DFT results

Zr6Pb2O in P4/mnc / r2SCAN / cell volume per atom: 20.5 Å³/atom
BaV3O8 in P21/m / r2SCAN+U+rVV10 / cell volume per atom: 13.2 Å³/atom
RaSr2(PO4)2 in R-3m / r2SCAN / cell volume per atom: 13.7 Å³/atom
francisite-type BiCu3O2(SeO3)2I / r2SCAN+U+rVV10 / cell volume per atom: 15.1 Å³/atom
ordered Mg0.2Zn0.8Se0.8Te0.2 in Imm2, biaxial ε_∥ = -1.2%, (001) plane / r2SCAN / cell volume per atom: 24.3 Å³/atom
sodium hexafluoroarsenate in R-3 / PET-OMAD-S+D3(BJ) (machine-learned potential) / cell volume per atom: 13.7 Å³/atom
CaCu3Ge2 in P6/mmm / r2SCAN / cell volume per atom: 16.3 Å³/atom
MgBe2Zn2S5 in R3m, biaxial ε_∥ = -2%, (10-10) plane / r2SCAN / cell volume per atom: 17.6 Å³/atom
Cd3STe2 in Imm2 / r2SCAN / cell volume per atom: 31.7 Å³/atom
Tl2AgZnF6 in I4/mmm / r2SCAN / cell volume per atom: 15.5 Å³/atom
In4BSb5 in R3m / r2SCAN / cell volume per atom: 31.9 Å³/atom
Hf4NbPd3 in P4/mmm / r2SCAN / cell volume per atom: 18.5 Å³/atom